First-principles data

Crystal & Symmetry & Case & Theory & Remark & Result \\
\hline
Nb$_{2}$Pd$_{3}$Se$_{8}$ & Pbam, no. 55 & substitutional Br on the Se site (Br$_{Se}$), 4h site at (0.07, 0.38, 0.5), under the most favorable growth conditions for the defect & r2SCAN with HSE06 band edges & further charges may be stable & formation energy with Fermi level in mid gap 0.39 eV \\
ScCoZn & Imma, no. 74 & - & r2SCAN & metallic, and in good metals electrons carry most of the heat & bulk over shear modulus 2.04; longitudinal sound speed 5.42 km/s; transverse sound speed 2.95 km/s; mean sound speed 3.29 km/s; Debye temperature 397 K; minimum lattice thermal conductivity 1.0 W/(m K) \\
KPbTiCl$_{6}$ & Cc, no. 9 & - & HSE06 & - & calculated band gap 2.7 eV \\
Ba$_{2}$LaMoO$_{6}$ & C2/m, no. 12 & - & r2SCAN+U & - & electron mass (at 2° from the normal to the bc plane) 0.76 m_e; electron mass (at 2° from c) 1.5 m_e; electron mass (along b) 1.5 m_e \\
Ca$_{2}$Mg$_{2}$CuP$_{3}$ & P6$_{3}$/mmc, no. 194 & - & r2SCAN shifted to the HSE06 gap & - & calculated onset above band gap 1.13 eV; onset of direct absorption at 10 per μm 2.83 eV; direct absorption at 589 nm 0.00 per μm; efficiency of an ideal solar cell 0.5 μm thick by direct absorption 6.9 % \\
Ti$_{4}$PdBi & C2/m, no. 12 & - & r2SCAN & - & field gradient Vzz (Pd) -10.7 ×10²¹ V/m²; field gradient's asymmetry (Pd) 0.16; quadrupole coupling size (Pd) 170 MHz; highest NQR line (Pd) 50.9 MHz; field gradient Vzz (Bi) -3.05 ×10²¹ V/m²; field gradient's asymmetry (Bi) 0.59 \\
CsVCl3 & P63/mmc & - & r2SCAN+U+rVV10 & - & bulk over shear modulus 1.92; longitudinal sound speed 3.19 km/s; transverse sound speed 1.77 km/s; mean sound speed 1.97 km/s; Debye temperature 196 K; minimum lattice thermal conductivity 0.42 W/(m K) \\
maricite NaFePO$_{4}$ & - & - & r2SCAN+U & without LO-TO splitting & highest zone-center phonon frequency 1120 cm-1 \\